First-principles data

Calculations on LaPt₂GaAl [I-4m2] with r2SCAN meta-GGA yield a permittivity at 633 nm (ε1) of -9.5 and a permittivity at 633 nm (ε2) of 10.